Within DFT-r2SCAN, tetragonal MgLaSi (No. 129) is found to have a net spin moment of 0.3 μ_B/atom.